{"compound": "KCu2Cl4F", "space_group": "P-1", "method": "r2SCAN+rVV10", "maximum local magnetic moment [μB]": 0.61, "saturation magnetization [T]": 0.00}
{"compound": "MnCo5Ga2", "space_group": "I4/mmm", "method": "r2SCAN", "maximum local magnetic moment [μB]": 3.26, "saturation magnetization [T]": 1.31, "unsigned degree of spin polarisation at E_F [%]": 41, "E(lowest non-FM order) − E(FM) [meV per magnetic atom]": 5}
{"compound": "alpha-FeSO4", "space_group": "Cmcm", "method": "r2SCAN+U+rVV10", "maximum local magnetic moment [μB]": 3.45, "saturation magnetization [T]": 0.00, "E(lowest non-FM order) − E(FM) [meV per magnetic atom]": -6.3, "experiment": "ordered moment = 4.1 μB (orthorhombic, for Fe, 4.2 K)"}
{"compound": "Ta6Ni7", "space_group": "R-3m", "method": "r2SCAN", "maximum local magnetic moment [μB]": 0.50, "saturation magnetization [T]": 0.00, "unsigned degree of spin polarisation at E_F [%]": 0.00, "E(lowest non-FM order) − E(FM) [meV per magnetic atom]": -4.1}
{"compound": "Eu1 Pr1 Te2", "space_group": "R-3m, No. 166", "method": "r2SCAN+rVV10", "remark": "4f moments left out; the magnetic order is undecided", "maximum local magnetic moment [μB]": 6.86, "saturation magnetization [T]": 0.61, "unsigned degree of spin polarisation at E_F [%]": 6, "E(lowest non-FM order) − E(FM) [meV per magnetic atom]": -1}
{"compound": "Ga1 Mn6 Nb4 Zn1", "space_group": "P-3m1, No. 164", "method": "PBEsol", "remark": "the magnetic order is undecided", "maximum local magnetic moment [μB]": 0.34, "saturation magnetization [T]": 0.14, "unsigned degree of spin polarisation at E_F [%]": 45, "E(lowest non-FM order) − E(FM) [meV per magnetic atom]": 1}
{"compound": "ordered Ba0.5Sr0.5MoO3", "space_group": "Fm-3m, No. 225", "method": "r2SCAN", "maximum local magnetic moment [μB]": 0.80, "saturation magnetization [T]": 0.00, "unsigned degree of spin polarisation at E_F [%]": 0.00, "E(lowest non-FM order) − E(FM) [meV per magnetic atom]": -111}
{"compound": "Ge24 Na1 Sn6 Te32 W1", "space_group": "R3m, No. 160", "method": "r2SCAN+rVV10", "remark": "the magnetic order is undecided", "maximum local magnetic moment [μB]": 1.88, "saturation magnetization [T]": 0.02, "E(lowest non-FM order) − E(FM) [meV per magnetic atom]": 1}
{"compound": "B2 Cr1 Ta1 V1", "space_group": "I4/m, No. 87", "method": "r2SCAN", "maximum local magnetic moment [μB]": 0.55, "saturation magnetization [T]": 0.04, "unsigned degree of spin polarisation at E_F [%]": 35}
{"compound": "Fe6 Mn1 O32 P8", "space_group": "P1, No. 1", "method": "r2SCAN+U", "maximum local magnetic moment [μB]": 3.99, "saturation magnetization [T]": 0.00, "E(lowest non-FM order) − E(FM) [meV per magnetic atom]": -32.6}
{"compound": "Cs2 Ni2 Rh1 Se4", "space_group": "C2/m, No. 12", "method": "HSE06", "remark": "the magnetic order is undecided", "maximum local magnetic moment [μB]": 0.72, "saturation magnetization [T]": 0.04}
{"compound": "Fe1 Nb1 Ni2 O6", "space_group": "R3, No. 146", "method": "PBE0", "maximum local magnetic moment [μB]": 4.00, "saturation magnetization [T]": 0.56, "E(lowest non-FM order) − E(FM) [meV per magnetic atom]": -34}
{"compound": "Fe3 Rh5 Si2", "space_group": "R-3m, No. 166", "method": "r2SCAN", "maximum local magnetic moment [μB]": 3.29, "saturation magnetization [T]": 0.00, "unsigned degree of spin polarisation at E_F [%]": 0.00, "E(lowest non-FM order) − E(FM) [meV per magnetic atom]": -26}
{"compound": "O5 Ru2", "space_group": "C2/c, No. 15", "method": "r2SCAN+rVV10", "maximum local magnetic moment [μB]": 0.95, "saturation magnetization [T]": 0.00, "unsigned degree of spin polarisation at E_F [%]": 0.00, "E(lowest non-FM order) − E(FM) [meV per magnetic atom]": -100.2}
{"compound": "Ag2 Se5 Ta2", "space_group": "P2_1/m, No. 11", "method": "r2SCAN+rVV10", "remark": "the magnetic order is undecided", "maximum local magnetic moment [μB]": 0.24, "saturation magnetization [T]": 0.03, "unsigned degree of spin polarisation at E_F [%]": 4, "E(lowest non-FM order) − E(FM) [meV per magnetic atom]": 0.0}
{"compound": "Ag1 Ca3 Gd1 O16 Pd11", "space_group": "Cm, No. 8", "method": "r2SCAN", "remark": "the magnetic order is undecided", "maximum local magnetic moment [μB]": 6.90, "saturation magnetization [T]": 0.21, "E(lowest non-FM order) − E(FM) [meV per magnetic atom]": -4}
{"compound": "Co9 Eu1 Si2", "space_group": "I4_1/amd, No. 141", "method": "r2SCAN", "maximum local magnetic moment [μB]": 6.72, "saturation magnetization [T]": 0.46, "unsigned degree of spin polarisation at E_F [%]": 50, "E(lowest non-FM order) − E(FM) [meV per magnetic atom]": -42}
{"compound": "Fe1 Ru1 Sc2 Te6", "space_group": "Pmn2_1, No. 31", "method": "r2SCAN+rVV10", "maximum local magnetic moment [μB]": 3.21, "saturation magnetization [T]": 0.00, "unsigned degree of spin polarisation at E_F [%]": 0.00, "E(lowest non-FM order) − E(FM) [meV per magnetic atom]": -43}
{"compound": "Ca7 Rh1 Sc16 Se32", "space_group": "P-1, No. 2", "method": "HSEsol", "remark": "the magnetic order is undecided", "maximum local magnetic moment [μB]": 0.74, "saturation magnetization [T]": 0.01}
{"compound": "fcc Fe", "space_group": "Fm-3m", "method": "r2SCAN", "maximum local magnetic moment [μB]": 2.94, "saturation magnetization [T]": 2.71, "unsigned degree of spin polarisation at E_F [%]": 65, "E(lowest non-FM order) − E(FM) [meV per magnetic atom]": 288, "experiment": "ordered moment = 0.7 μB (fcc, for Fe, metastable fcc phase); Fe (fcc, Fm-3m): saturation moment per atom = 2.5 μB (film, metastable fcc, epitaxial, high-spin, lattice constant 3.65 A)"}
{"compound": "Co8 In5 Rh2 Ti5", "space_group": "R-3m, No. 166", "method": "r2SCAN", "maximum local magnetic moment [μB]": 1.34, "saturation magnetization [T]": 0.26, "unsigned degree of spin polarisation at E_F [%]": 59}
{"compound": "O6 Ru1 Sr2 Ta1", "space_group": "P2_1/c, No. 14", "method": "r2SCAN", "maximum local magnetic moment [μB]": 0.61, "saturation magnetization [T]": 0.09, "E(lowest non-FM order) − E(FM) [meV per magnetic atom]": 17}
{"compound": "P4 Si2 Ta1", "space_group": "R3m, No. 160", "method": "r2SCAN+D4", "remark": "the magnetic order is undecided", "maximum local magnetic moment [μB]": 0.15, "saturation magnetization [T]": 0.03, "unsigned degree of spin polarisation at E_F [%]": 21, "E(lowest non-FM order) − E(FM) [meV per magnetic atom]": 3.6}
{"compound": "Cu2PtRuO5", "space_group": "P2/m", "method": "r2SCAN", "remark": "the magnetic order is undecided", "maximum local magnetic moment [μB]": 0.73, "saturation magnetization [T]": 0.04, "unsigned degree of spin polarisation at E_F [%]": 2}
{"compound": "Mn2Fe4O3(PO4)3", "space_group": "C2/c", "method": "r2SCAN+U", "maximum local magnetic moment [μB]": 4.16, "saturation magnetization [T]": 0.00, "E(lowest non-FM order) − E(FM) [meV per magnetic atom]": -56}
{"compound": "Ga2 Sb1 Sc5", "space_group": "I4/mcm, No. 140", "method": "r2SCAN+rVV10", "maximum local magnetic moment [μB]": 0.30, "saturation magnetization [T]": 0.14, "unsigned degree of spin polarisation at E_F [%]": 69, "E(lowest non-FM order) − E(FM) [meV per magnetic atom]": 9}
{"compound": "Ag1 Fe1 Mn1 O4", "space_group": "P2/c, No. 13", "method": "r2SCAN+U", "maximum local magnetic moment [μB]": 3.96, "saturation magnetization [T]": 0.00, "E(lowest non-FM order) − E(FM) [meV per magnetic atom]": -24.2}
{"compound": "As1 Cr1 Se4 Zr2", "space_group": "C2/m, No. 12", "method": "r2SCAN+rVV10", "remark": "the magnetic order is undecided", "maximum local magnetic moment [μB]": 2.91, "saturation magnetization [T]": 0.00, "unsigned degree of spin polarisation at E_F [%]": 0.00, "E(lowest non-FM order) − E(FM) [meV per magnetic atom]": -2}
{"compound": "Cu2(O2)(SeO4)", "space_group": "P2/c", "method": "r2SCAN+rVV10", "maximum local magnetic moment [μB]": 0.57, "saturation magnetization [T]": 0.00, "E(lowest non-FM order) − E(FM) [meV per magnetic atom]": -71}
{"compound": "Au2 O6 Ru1 Sc1", "space_group": "Amm2, No. 38", "method": "r2SCAN", "maximum local magnetic moment [μB]": 1.40, "saturation magnetization [T]": 0.00, "unsigned degree of spin polarisation at E_F [%]": 0.00, "E(lowest non-FM order) − E(FM) [meV per magnetic atom]": -48.4}
{"compound": "O9 Sn1 V3", "space_group": "Cc, No. 9", "method": "r2SCAN+U", "remark": "the magnetic order is undecided", "maximum local magnetic moment [μB]": 0.56, "saturation magnetization [T]": 0.06, "E(lowest non-FM order) − E(FM) [meV per magnetic atom]": 1}
{"compound": "Ca1 Nb1 O3", "space_group": "R3c, No. 161", "method": "r2SCAN", "remark": "the magnetic order is undecided", "maximum local magnetic moment [μB]": 0.09, "saturation magnetization [T]": 0.03, "unsigned degree of spin polarisation at E_F [%]": 10}